Simulation summary

formula	space group	functional	calculated band gap [eV]
WVSSe3	P3m1	PBEsol+DMFT	0.00